Simulation summary

| formula | symmetry | system | theory | remark | result |
|---|---|---|---|---|---|
| tetragonal zirconium vanadium germanide (Zr₄VGe₃) | I4/mcm, #140 | - | PET-OMat-S (machine-learned potential) | - | E_form -0.71 eV per atom |
| orthorhombic Fe-Co compound Fe₅Co₃ | Cmmm, #65 | - | DFT (r2SCAN) | - | ⟨V_Bader⟩(Fe) 11.1 Å^3; ⟨V_Bader⟩(Co) 11.9 Å^3 |
| hexagonal Ba₁₂Cl₅F₁₉ | P6̄2m, #189 | - | DFT (r2SCAN) | - | shear modulus μ 21.9 GPa; Young's modulus of elasticity 58.2 GPa; lateral contraction ratio ν 0.33; mass per unit volume 4.96 g cm⁻³; incompressibility K 55.5 GPa; AU 0.03 |
| monoclinic titanium sulfide (Ti₈S₃) | C2/m, #12 | - | DFT (r2SCAN) | - | maximum ρλ over the transport axes 72.0 ×10⁻¹⁶ Ω m²; spin polarization of the current 1 % |
| monoclinic Pd₂GeO₆ | C2/m, #12 | - | r²SCAN+rVV10 shifted to the HSE06 gap | - | index of refraction at 589 nm for light polarized 40° from the c-axis 2.30; nb(589 nm) 2.86; refractive index at 589 nm for light polarized at 47° to a 2.97 |
| orthorhombic Ni₂GeSi | Pmc2₁, #26 | - | DFT (r2SCAN) | - | phonon cutoff energy 47 meV |
| monoclinic Hf₈Sb₂As | C2/m, #12 | - | DFT (r2SCAN) | - | calculated energy gap 0.00 eV |
| hexagonal Y2O2S | P-3m1 | O on S's site, in the growth that favours it most | r²SCAN with HSE06 band edges | - | formation energy with the Fermi level at midgap 1.13 eV |
| garnet-type Sr₃In₂Ge₃O₁₂ | - | 300 K | DFT (r2SCAN) | - | frequency below which phonons contribute 50% of κL in 100 nm grains 74 cm^-1; frequency below which phonons contribute 90% of κL in 100 nm grains 186 cm^-1 |
| cubic rubidium uranium tin oxide (Rb₄U₃SnO₁₂) | Im3̄m, #229 | - | DFT (r2SCAN) | - | conduction-band density-of-states effective mass 21 m0; effective density of states in the conduction band at 300 K 2.4e+21 cm^-3; ΔE to next CB 0.00 eV; hole effective mass mp* 43 m0; hole density-of-states effective mass 13 m0; NV (300 K) 1.1e+21 cm^-3 |
| TiTaNb4 | C2/m | - | DFT (r2SCAN) | - | plasma energy 6.28 eV; root-mean-square Fermi velocity 4.14 ×10⁵ m/s; ρ0 × λ 5.55 ×10⁻¹⁶ Ω m²; ħω_p,min 5.19 eV; highest plasma frequency ωp in any direction 6.88 eV; resistivity scaling figure of merit ρλ for the best axis 4.61 ×10⁻¹⁶ Ω m² |
| hexagonal zirconium sulfide (ZrS₂) | P6₃mc, #186 | Sc_{Zr} defect, in the growth limit that most favours this defect | r²SCAN+rVV10 with HSE06 band edges | further charges may be stable | formation energy at the VBM for charge state +1 1.64 eV; formation energy at the VBM for charge state 0 1.44 eV; formation energy at the VBM for charge state -1 1.47 eV |